Calculations on SnAuPd<sub>4</sub> (space group C2/m) with DFT-LDA yield a density of states within about 0.2 eV of the Fermi level of 0.418 states/eV per atom.